Calculated properties

Q: What does r2SCAN meta-GGA give for Co3In2S2 in R-3m, rhombohedral?
A: The magnetic moment per formula unit is 0.00 μB.

Q: What does r2SCAN meta-GGA give for ε-silver vanadium oxide in C2/m, monoclinic?
A: The total spin moment is 0.00 μB per formula unit.

Task: estimate the r2SCAN meta-GGA result for Ba3LaFeO6 in R-3c, rhombohedral (remark: another spin order may be lower).
Answer: net magnetic moment 5.00 μB per formula unit

Q: What does r2SCAN meta-GGA give for Ca2FeP2O8 in C2/m, monoclinic?
A: The magnetic moment is 0.00 μB/formula unit.

Task: estimate the r2SCAN meta-GGA result for MoRh6Pd in P-6m2, hexagonal.
Answer: total spin moment per formula unit 0.00 μB

Q: What does SCAN give for CdMn2ZnTe4 in R3m (remark: another spin order may be lower)?
A: The magnetic moment is 10.0 μB per formula unit.

Q: What does HSE06 hybrid DFT give for NaLiCuPO4 in C2221?
A: The total magnetic moment per formula unit is 0.00 μB.

Task: estimate the r2SCAN meta-GGA result for MnNiCd6 in P4/mmm, tetragonal (remark: another spin order may be lower).
Answer: net magnetic moment 3.76 μB per formula unit

Task: estimate the DFT (PBEsol) result for Mn2FeCo7 in P1 (remark: another spin order may be lower).
Answer: magnetic moment 19.38 μB per formula unit

Q: What does r²SCAN+U give for LiCuNpO4 in Imma, orthorhombic?
A: The magnetic moment is 1.00 μB/formula unit.

Q: What does DFT (PBEsol) give for ZrCoNiGa in Imm2, orthorhombic?
A: The magnetic moment per formula unit is 0.29 μB.

Task: estimate the r2SCAN meta-GGA result for YbPo2 in I4/mcm, tetragonal.
Answer: magnetic moment 0.00 μB per formula unit